Calculated properties

At the DFT (PBE) level, CSi5 (space group C2/m) shows a lattice parameter a of 6.205 Å, a lattice parameter b of 10.94 Å and a unit-cell edge length c of 6.149 Å.
At the DFT (PBEsol) level, dilithium cyanamide (space group I4/mmm) (+3% isotropic strain within the (001) plane) shows a lattice parameter a of 3.768 Å, a unit-cell edge length c of 8.524 Å, a density of 1.480 g/cm³, an average nearest-neighbor distance of 1.576 Å, a shortest N–X distance (X in the first shell) of 1.237 Å and a maximum distance from N to its first-shell neighbors of 1.237 Å. When unstrained Li2CN2 (tetragonal, I4/mmm) is measured, a = 3.69, c = 8.67 Å and the density is 1.51 g/cm³.